zinkosite (ZnSO4) by r²SCAN+U, scaled to measurement -> E_em(Mn²⁺) from r²SCAN+U 1.81 eV
double perovskite La2MgSnO6 by r²SCAN+U, scaled to measurement -> E_em(Mn²⁺) from r²SCAN+U 1.73 eV
Cs3Zn2F7 (space group No. 139) by r²SCAN+U, scaled to measurement -> E_em(Mn²⁺) from r²SCAN+U 2.12 eV